Values from experiment

- AuAl2 (Fm-3m, CaF2 type): Sommerfeld coefficient (experimental) 3.03 mJ/(mol K²)
- Li (rough value): Sommerfeld coefficient (experimental) 1.76 mJ/(mol K²)
- CeOs2 (P63/mmc, MgZn2 type): Sommerfeld coefficient (experimental) 21.99 mJ/(mol K²)
- CePd2Si2: Sommerfeld coefficient (experimental) 130 mJ/(mol K²)
- Pb (Fm-3m, fcc): Sommerfeld coefficient (experimental) 3.14 mJ/(mol K²)
- YbAlB4 (β): Sommerfeld coefficient (experimental) 130.2 mJ/(mol K²)
- Hf2Rh (Ti2Ni type, as-cast): Sommerfeld coefficient (experimental) 8.16 mJ/(mol K²)
- UCu5: Sommerfeld coefficient (experimental) 199.8 mJ/(mol K²)
- Ti (P63/mmc, α (hcp)): Sommerfeld coefficient (experimental) 3.41 mJ/(mol K²)
- HfMoNbTiZr (as-cast, arc-melted): Sommerfeld coefficient (experimental) 28.8 mJ/(mol K²)
- Ti3AlC2 (MAX phase): Sommerfeld coefficient (experimental) 4.5 mJ/(mol K²)
- U: Sommerfeld coefficient (experimental) 10.6 mJ/(mol K²)
- CeAl3 (approximate value, low temperature): Sommerfeld coefficient (experimental) 1700 mJ/(mol K²)
- La7Ni3 (P63mc, Th7Fe3 type): Sommerfeld coefficient (experimental) 44 mJ/(mol K²)
- Nb (bcc): Sommerfeld coefficient (experimental) 7.79 mJ/(mol K²)
- CePdIn: Sommerfeld coefficient (experimental) 330 mJ/(mol K²)
- LaCu5 (polycrystal): Sommerfeld coefficient (experimental) 14.4 mJ/(mol K²)
- CeCu2Si2 (approximate, low temperature limit): Sommerfeld coefficient (experimental) 1100 mJ/(mol K²)
- Na (polycrystal, as first cast; partly transformed to low-temperature phase): Sommerfeld coefficient (experimental) 1.38 mJ/(mol K²)
- Zr0.84Hf0.16Zn2 (Fd-3m, cubic Laves, MgCu2 type, zero magnetic field): Sommerfeld coefficient (experimental) 38.1 mJ/(mol K²)
- Pt: Sommerfeld coefficient (experimental) 6.69 mJ/(mol K²)
- Sr3Ru2O7 (zero field): Sommerfeld coefficient (experimental) 220 mJ/(mol K²)
- SmV2Al20 (Fd-3m, CeCr2Al20 type, heavy-fermion ordered state, below transition): Sommerfeld coefficient (experimental) 720 mJ/(mol K²)
- Re (hex): Sommerfeld coefficient (experimental) 2.3 mJ/(mol K²)